r2SCAN+rVV10 predicts that CaY2Te4 [P2/m, No. 10] has a volume of the conventional unit cell of 239.3 Å³ and a number of formula units Z of 1. PBEsol gives PbWO4 [I4_1/amd, No. 141] a unit cell volume (24 atoms) of 412.7 Å³.